{"compound": "SnPt2La2", "space_group": "P4/mbm", "method": "r²SCAN", "ΔE_f [eV/atom]": -1.19}
{"compound": "HgAg2SiSeS3", "space_group": "Cm", "method": "r²SCAN", "ΔE_f [eV/atom]": -0.39}
{"compound": "SnCdTl2Te4", "space_group": "I-42m", "method": "r²SCAN", "ΔE_f [eV/atom]": -0.40}
{"compound": "CoNiP2S6", "space_group": "C2", "method": "r²SCAN+rVV10", "ΔE_f [eV/atom]": -0.40}
{"compound": "TiBC", "space_group": "P63/mmc", "method": "HSE06", "remark": "doubtful: it includes the strain energy of another functional's geometry", "ΔE_f [eV/atom]": -0.56}
{"compound": "Sr2NpO5", "space_group": "C2/c", "method": "r²SCAN", "ΔE_f [eV/atom]": -3.29}
{"compound": "Rb4SnGe3Sb2Bi2", "space_group": "Cm", "method": "optB88-vdW", "remark": "doubtful: it includes the strain energy of another functional's geometry", "ΔE_f [eV/atom]": -0.33}
{"compound": "Na2CaV4O12", "space_group": "P4/nbm", "method": "r²SCAN", "ΔE_f [eV/atom]": -2.66}
{"compound": "MgPtPd2", "space_group": "P4/mmm", "method": "LDA", "ΔE_f [eV/atom]": -0.52}
{"compound": "In3AsS3", "space_group": "Cm", "method": "vdW-DF-cx", "remark": "doubtful: it includes the strain energy of another functional's geometry", "ΔE_f [eV/atom]": -0.47}
{"compound": "Al2InSbAs2", "space_group": "Cm", "method": "revTPSS", "remark": "doubtful: it includes the strain energy of another functional's geometry", "ΔE_f [eV/atom]": -0.25}
{"compound": "CdAg2S4", "space_group": "I41/a", "method": "r²SCAN", "ΔE_f [eV/atom]": -0.11}
{"compound": "BiVTe", "space_group": "Pmn21", "method": "PBEsol", "remark": "not the ground state", "ΔE_f [eV/atom]": -0.04}
{"compound": "C11H8O4", "space_group": "P-1", "method": "r²SCAN+rVV10", "ΔE_f [eV/atom]": -0.31}
{"compound": "Tm2BaS4", "space_group": "Pnma", "method": "r²SCAN", "ΔE_f [eV/atom]": -2.49}
{"compound": "Be11Zn3S13", "space_group": "P1", "method": "r²SCAN", "ΔE_f [eV/atom]": -1.09}
{"compound": "GaTaSeCl4", "space_group": "C2", "method": "rVV10", "ΔE_f [eV/atom]": -1.20}
{"compound": "YKTe2", "space_group": "R-3m", "method": "r²SCAN+rVV10", "ΔE_f [eV/atom]": -1.67}
{"compound": "Fe3Ta2Ge", "space_group": "P63/mmc", "method": "r²SCAN", "ΔE_f [eV/atom]": -0.24}
{"compound": "AlRb2H2F3", "space_group": "Cmmm", "method": "r²SCAN", "ΔE_f [eV/atom]": -2.22}
{"compound": "TiNb3Ta2C6", "space_group": "P3m1", "method": "SCAN", "remark": "doubtful: it includes the strain energy of another functional's geometry", "ΔE_f [eV/atom]": -0.72}
{"compound": "FeZr3Si3", "space_group": "C2/m", "method": "r²SCAN", "ΔE_f [eV/atom]": -0.85}
{"compound": "IrPb2Br8", "space_group": "P-1", "method": "r²SCAN+rVV10", "ΔE_f [eV/atom]": -0.66}
{"compound": "MoSe3", "space_group": "P21", "method": "r²SCAN+rVV10", "ΔE_f [eV/atom]": -0.55}
{"compound": "C15 ScAl2", "space_group": "Fd-3m", "method": "rSCAN", "remark": "doubtful: it includes the strain energy of another functional's geometry", "ΔE_f [eV/atom]": -0.56, "lab value": "formation enthalpy = -141.6 kJ/mol (reaction calorimetry)"}
{"compound": "Tl2CaBr4", "space_group": "C2/m", "method": "LDA", "remark": "doubtful: it includes the strain energy of another functional's geometry", "ΔE_f [eV/atom]": -1.51}
{"compound": "ZnTi2HfN", "space_group": "P4/mmm", "method": "r²SCAN", "ΔE_f [eV/atom]": -0.93}
{"compound": "Al2Pt2MgSc", "space_group": "P-3m1", "method": "r²SCAN", "ΔE_f [eV/atom]": -1.01}
{"compound": "Ru5Ti3", "space_group": "P-6m2", "method": "HSE06", "remark": "doubtful: it includes the strain energy of another functional's geometry", "ΔE_f [eV/atom]": -0.14}
{"compound": "Ga2Ti5As", "space_group": "Amm2", "method": "r²SCAN", "ΔE_f [eV/atom]": -0.68}
{"compound": "TiZr2Sc", "space_group": "Pmmn", "method": "r²SCAN", "ΔE_f [eV/atom]": 0.09}
{"compound": "Ca3ZnO4", "space_group": "P-1", "method": "r²SCAN", "ΔE_f [eV/atom]": -2.76}